HSE06 gives Sr7CrTi6Ir2O24 (No. 8) an E_f of -2.8 eV/atom.
TM predicts that InAlTe2 (No. 8) (remark: doubtful: it includes the strain energy of another functional's geometry) has an E_f of -0.3 eV/atom.
LDA predicts that Ga5In2As4Sb3 (No. 160) (remark: doubtful: it includes the strain energy of another functional's geometry) has an E_f of -0.2 eV/atom.
r2SCAN predicts that Pb2BiSbTe5 (No. 1) has an E_f of -0.3 eV/atom.
vdW-DF-cx predicts that La5CoAu2 (Pbam) (remark: doubtful: it includes the strain energy of another functional's geometry) has an E_f of -0.4 eV/atom.
r2SCAN+rVV10 gives Cu2InGaTe2Se2 (No. 5) an E_f of -0.4 eV/atom.
revTPSS gives Y2In (P63/mmc) an E_f of -0.4 eV/atom.
HSE06 gives CaZrTi2O7 (No. 2) an E_f of -3.4 eV/atom. Experiment gives CaZrTi2O7 (zirconolite, C2/c) a formation enthalpy of -3713.8 kJ/mol (298.15 K, oxide melt solution calorimetry).